| formula | symmetry | experiment | method | result |
|---|---|---|---|---|
| Li3Zn3Sb2As | Imm2 | - | a calculation of effective masses (r²SCAN on HSE06's structure, without spin-orbit coupling) | mean hole effective mass m_h* 0.25 m_0; electron density-of-states effective mass 0.10 m_0; minimum directional electron effective mass 0.10 m_0; electron effective mass in the heaviest direction 0.11 m_0; energy separation to the next conduction band at the CBM 1.06 eV; m*_DOS,h 0.45 m_0 |
| EuS | Fm-3m | saturation moment per atom 3.5 μB (fcc) | PBE | magnetization M 3.5 μ_B/atom |
| tetragonal Mn3GaN | #123 | - | r²SCAN | magnetization M 0.0 μ_B/atom |
| rhombohedral YMg2InTe4 | #160 | - | r²SCAN+rVV10 | calculated density 4.67 g/cc; cohesive energy 3.62 eV/atom |